DFT results

When Bi6 Mg8 Pb1 (No. 148) is calculated with r2SCAN+rVV10, the mean Bader charge (Mg) is 1.52 e, the mean Bader charge (Pb) is 0.49 e and the mean Bader charge (Bi) is -2.10 e.
We ran r2SCAN meta-GGA on B2 Ba1 Be2 F2 Mg1 O6 (No. 165) and found that its mean Bader charge (Ba) is 1.71 e, its mean Bader charge (Mg) is 1.77 e, its mean Bader charge (Be) is 1.76 e, its mean Bader charge (B) is 2.42 e, its mean Bader charge (O) is -1.68 e and its mean Bader charge (F) is -0.89 e.
When C₁₁H₉Cl₂N₃O₄ (No. 2) is calculated with r2SCAN+rVV10, the mean Bader charge (C) is 0.61 e, the mean Bader charge (H) is 0.29 e, the mean Bader charge (O) is -1.20 e, the mean Bader charge (N) is -1.36 e and the mean Bader charge (Cl) is -0.24 e.
When Cr1 Li2 O4 (No. 148) is calculated with r2SCAN meta-GGA, the mean Bader charge (Li) is 0.91 e, the mean Bader charge (Cr) is 2.22 e and the mean Bader charge (O) is -1.01 e.